DFT results

Q: What does DFT-PBEsol give for LaScIn4 [P6/mmm]?
A: The second-order elastic constant C$_{44}$ is 50.89 GPa, the free-carrier plasma energy averaged over all directions is 3.060 eV, the ħω_p,ab is 3.136 eV, the orientation-averaged ρλ product is 24.29 10⁻¹⁶ Ω m², the resistivity–mean free path product in the basal plane is 25.72 10⁻¹⁶ Ω m² and the ρ$_{0λ}$ along c is 21.85 10⁻¹⁶ Ω m².

Task: estimate the MACE-MPA-0 (machine-learned potential) result for trigonal Ta$_{2}$W$_{3}$Ru$_{4}$ [P$\bar{3}$m1].
Answer: second-order elastic constant C$_{44}$ 38.45 GPa, VRH Poisson's ratio 0.435, polycrystalline longitudinal sound velocity 4.337 km/s, polycrystalline transverse sound velocity 1.468 km/s and Debye temperature derived from elastic moduli 199.4 K

Task: estimate the DFT-PBEsol result for tetragonal Cd$_{3}$Hg$_{2}$S$_{3}$Te$_{2}$ [I$\bar{4}$m2].
Answer: second-order elastic constant C$_{44}$ 15.98 GPa, VRH Poisson's ratio 0.380, polycrystalline longitudinal sound velocity 3.315 km/s, polycrystalline transverse sound velocity 1.456 km/s and Debye temperature derived from elastic moduli 160.1 K

Task: estimate the MACE-MPA-0 (machine-learned potential) result for hexagonal Y$_{2}$HfTiZn$_{12}$ [P$\bar{6}$m2].
Answer: second-order elastic constant C$_{44}$ 37.57 GPa, VRH Poisson's ratio 0.332, polycrystalline longitudinal sound velocity 3.858 km/s, polycrystalline transverse sound velocity 1.937 km/s and Debye temperature derived from elastic moduli 251.3 K

Q: What does MACE-MPA-0 (machine-learned potential) give for trigonal LaAl$_{2}$C$_{2}$ [P$\bar{3}$m1]?
A: The second-order elastic constant C$_{44}$ is 92.78 GPa, the VRH Poisson's ratio is 0.244, the polycrystalline longitudinal sound velocity is 6.979 km/s, the polycrystalline transverse sound velocity is 4.062 km/s and the Debye temperature derived from elastic moduli is 556.0 K.

Q: What does DFT (LDA) give for rhombohedral SnSb$_{2}$S$_{2}$Te$_{2}$ [R3m]?
A: The second-order elastic constant C$_{44}$ is 31.53 GPa and the VRH Poisson's ratio is 0.260.

Q: What does PET-MAD-S 1.6 (machine-learned potential) give for tetragonal AgZrZn$_{2}$ [P4/mmm]?
A: The second-order elastic constant C$_{44}$ is 62.54 GPa and the VRH Poisson's ratio is 0.351.

Task: estimate the DFT-PBEsol result for cubic LiTiIrSn [F$\bar{4}$3m].
Answer: second-order elastic constant C$_{44}$ 101.5 GPa, VRH Poisson's ratio 0.297, polycrystalline longitudinal sound velocity 5.062 km/s, polycrystalline transverse sound velocity 2.718 km/s and Debye temperature derived from elastic moduli 364.8 K

Task: estimate the PET-OMAD-S (machine-learned potential) result for rhombohedral Ga$_{2}$TeSe [R$\bar{3}$m].
Answer: second-order elastic constant C$_{44}$ 20.44 GPa, VRH Poisson's ratio 0.336, polycrystalline longitudinal sound velocity 3.671 km/s, polycrystalline transverse sound velocity 1.825 km/s and Debye temperature derived from elastic moduli 216.9 K

Q: What does PET-OMat-S (machine-learned potential) give for RbWF6 [R-3]?
A: The second-order elastic constant C$_{44}$ is 4.32 GPa, the VRH Poisson's ratio is 0.313, the polycrystalline longitudinal sound velocity is 2.311 km/s, the polycrystalline transverse sound velocity is 1.206 km/s and the Debye temperature derived from elastic moduli is 153.6 K.

Task: estimate the PET-MAD-S 1.6 (machine-learned potential) result for tetragonal K$_{2}$GaF$_{5}$ [P4/mmm].
Answer: second-order elastic constant C$_{44}$ 9.93 GPa, VRH Poisson's ratio 0.294, polycrystalline longitudinal sound velocity 3.944 km/s, polycrystalline transverse sound velocity 2.129 km/s and Debye temperature derived from elastic moduli 276.4 K

Q: What does PET-OMat-S (machine-learned potential) give for hexagonal ScLuZr$_{6}$ [P$\bar{6}$m2]?
A: The second-order elastic constant C$_{44}$ is 37.58 GPa, the VRH Poisson's ratio is 0.259, the polycrystalline longitudinal sound velocity is 4.561 km/s, the polycrystalline transverse sound velocity is 2.602 km/s and the Debye temperature derived from elastic moduli is 298.6 K.

Q: What does EAM (force field) give for rhombohedral Ta$_{2}$PtAg$_{3}$ [R$\bar{3}$m]?
A: The second-order elastic constant C$_{44}$ is 42.19 GPa, the VRH Poisson's ratio is 0.370, the polycrystalline longitudinal sound velocity is 3.994 km/s, the polycrystalline transverse sound velocity is 1.813 km/s and the Debye temperature derived from elastic moduli is 235.2 K.

Q: What does PET-MAD-S 1.6 (machine-learned potential) give for Mg6Y6Rh2Ag2ZnAu [P-6]?
A: The second-order elastic constant C$_{44}$ is 39.97 GPa, the highest Γ-point phonon frequency of the simulation cell is 265.8 cm^-1, the energy relative to the composition-weighted average of Mg$_{3}$Y$_{3}$RhAgZn and Mg$_{3}$Y$_{3}$RhAgAu in their P$\bar{6}$ forms is 1.012 meV atom⁻¹, the VRH Poisson's ratio is 0.327, the polycrystalline longitudinal sound velocity is 4.089 km/s and the polycrystalline transverse sound velocity is 2.071 km/s.

Q: What does PET-MAD-S 1.6 (machine-learned potential) give for tetragonal Mg$_{4}$ZnO$_{5}$ [I4/m]?
A: The second-order elastic constant C$_{44}$ is 143.1 GPa, the VRH Poisson's ratio is 0.201, the polycrystalline longitudinal sound velocity is 8.679 km/s, the polycrystalline transverse sound velocity is 5.311 km/s and the Debye temperature derived from elastic moduli is 828.6 K.

Q: What does PET-OMAD-S (machine-learned potential) give for InBNP [P3m1]?
A: The second-order elastic constant C$_{44}$ is 41.79 GPa, the VRH Poisson's ratio is 0.287, the polycrystalline longitudinal sound velocity is 6.511 km/s, the polycrystalline transverse sound velocity is 3.558 km/s and the Debye temperature derived from elastic moduli is 493.2 K.

Task: estimate the PET-OMat-S (machine-learned potential) result for trigonal Mg$_{3}$Cd$_{2}$HgSe$_{6}$ [P3m1].
Answer: second-order elastic constant C$_{44}$ 14.06 GPa, VRH Poisson's ratio 0.344, polycrystalline longitudinal sound velocity 3.701 km/s, polycrystalline transverse sound velocity 1.803 km/s and Debye temperature derived from elastic moduli 197.3 K

Q: What does PET-MAD-S 1.6 (machine-learned potential) give for TaTi4W5 [P4/mmm]?
A: The second-order elastic constant C$_{44}$ is 41.13 GPa, the VRH Poisson's ratio is 0.419, the polycrystalline longitudinal sound velocity is 4.284 km/s, the polycrystalline transverse sound velocity is 1.599 km/s and the Debye temperature derived from elastic moduli is 213.6 K.

Task: estimate the PET-OMat-S (machine-learned potential) result for tetragonal YRu$_{2}$GeSi [I4mm].
Answer: second-order elastic constant C$_{44}$ 62.02 GPa, VRH Poisson's ratio 0.296, polycrystalline longitudinal sound velocity 5.563 km/s, polycrystalline transverse sound velocity 2.994 km/s and Debye temperature derived from elastic moduli 384.7 K

Task: estimate the PET-OMat-S (machine-learned potential) result for tetragonal CaAuZn$_{3}$ [I4mm].
Answer: second-order elastic constant C$_{44}$ 18.80 GPa, VRH Poisson's ratio 0.401, polycrystalline longitudinal sound velocity 3.242 km/s, polycrystalline transverse sound velocity 1.320 km/s and Debye temperature derived from elastic moduli 163.9 K

Q: What does PET-OMat-S (machine-learned potential) give for tetragonal MgTaIr$_{2}$ [I4/mmm]?
A: The second-order elastic constant C$_{44}$ is 110.6 GPa, the VRH Poisson's ratio is 0.291, the polycrystalline longitudinal sound velocity is 4.803 km/s, the polycrystalline transverse sound velocity is 2.605 km/s and the Debye temperature derived from elastic moduli is 345.8 K.

Task: estimate the PET-OMat-S (machine-learned potential) result for CaHfPt2 [P4/mmm].
Answer: second-order elastic constant C$_{44}$ 33.70 GPa, VRH Poisson's ratio 0.333, polycrystalline longitudinal sound velocity 3.476 km/s, polycrystalline transverse sound velocity 1.740 km/s and Debye temperature derived from elastic moduli 212.8 K

Task: estimate the DFT-PBEsol result for cubic Li$_{9}$NTe$_{3}$ [Pm$\bar{3}$m].
Answer: second-order elastic constant C$_{44}$ 31.23 GPa, median optical excitation energy 4.974 eV, VRH Poisson's ratio 0.199, polycrystalline longitudinal sound velocity 4.609 km/s, polycrystalline transverse sound velocity 2.825 km/s and Debye temperature derived from elastic moduli 362.0 K

Q: What does PET-OMat-S (machine-learned potential) give for IrCoCu2Al6 [P3m1]?
A: The second-order elastic constant C$_{44}$ is 71.13 GPa, the VRH Poisson's ratio is 0.256, the polycrystalline longitudinal sound velocity is 6.080 km/s, the polycrystalline transverse sound velocity is 3.480 km/s and the Debye temperature derived from elastic moduli is 467.9 K.